Calculated properties

| Crystal | Symmetry | Case | Theory | Result | measured |
|---|---|---|---|---|---|
| ZnIrBr6 | P3 | - | PET-OMAD-S (machine-learned potential) | volume 25.5 Å³ per atom | - |
| monoclinic InGa2AlO6 | No. 15 | (001)-oriented surface, O termination above 2 O, from the bulk band edges | DFT-r2SCAN | surface ionization energy 7.40 eV | - |
| tetragonal Y2Ir5InGa2 | No. 127 | - | DFT-r2SCAN | plasma frequency 3.84 eV; rms Fermi velocity 4.80 ×10⁵ m/s; resistivity times mean free path 17.8 ×10⁻¹⁶ Ω m²; lowest plasma frequency 2.65 eV; highest plasma frequency 5.50 eV; resistivity times mean free path along best axis 9.76 ×10⁻¹⁶ Ω m² | - |
| tetragonal MnGa | No. 139 | - | r2SCAN + SOC | magnetic anisotropy constant -1.12 MJ/m³; magnetic anisotropy energy -0.22 meV per magnetic atom | MnGa (L1_0, P4/mmm): magnetic anisotropy constant = 2.17 MJ/m³ (perpendicular anisotropy, highest reported value) |
| tetragonal Ni12ZnGa3 | No. 123 | - | r2SCAN + SOC | spin magnetisation 0.29 T | - |
| rhombohedral ZrSHCl | No. 160 | +2.4% uniaxial strain along [1-100], other dimensions held | r2SCAN+D3(BJ) | lowest optical phonon at the zone centre (negative if imaginary) 177.4 cm⁻¹ | - |
| zircon-type ytterbium orthovanadate | - | at 600 K | DFT-r2SCAN | frequency below which heat is carried (50%) 65 cm-1; frequency below which heat is carried (90%) 318 cm-1 | - |
| orthorhombic RbCdHfF7 | No. 63 | - | DFT-HSE06 | calculated band gap 7.44 eV | - |
| Cu2ZnSiTe3S | Cm | - | HSE06 + SOC | undoped Seebeck coefficient with scattering by density of states (600 K) -578 μV/K; undoped Seebeck coefficient with scattering by density of states (900 K) -453 μV/K | - |
| orthorhombic MoP2O8 | No. 18 | - | r2SCAN+rVV10 and r2SCAN | electron Frohlich coupling 6.27; hole Frohlich coupling 9.65; mean longitudinal polar phonon 77 meV | - |
| triclinic CsPb2MnCl8 | No. 2 | - | r2SCAN+U+rVV10 | nearest neighbours (Mn–Cl) 2.30 Å; nearest neighbours (Pb–Cl) 2.74 Å; nearest neighbours (Cs–Cl) 3.46 Å | - |
| Zn3CrN4 | Pmn21 | - | DFT-r2SCAN | spontaneous polarisation 144 μC/cm²; switching barrier upper bound 259 meV/atom; polar well depth upper bound 259 meV/atom; ideal switching field upper bound 42.0 MV/cm; non-polar reference's energy above the crystal 259 meV/atom | - |
| tetragonal CsNaTe | No. 129 | (100)-oriented surface, 7.9 Å film | HISS | calculated band gap 2.49 eV | - |
| orthorhombic Ba2BN2F | No. 62 | p-type conduction | r2SCAN + SOC | highest power factor over relaxation time (300 K) 9.6 ×10¹⁰ W/(m K² s); highest power factor over relaxation time (600 K) 20 ×10¹⁰ W/(m K² s) | - |
| monoclinic copper(II) fluoride | No. 14 | - | MS2 | energy of formation -1.59 eV per atom | formation enthalpy = -531 kJ/mol, or -1.83 eV/atom (298 K) |
| orthorhombic Y2HfO5 | No. 63 | (001)-oriented surface, 16.1 Å film | DFT-HSE06 | surface ionization energy 5.39 eV | - |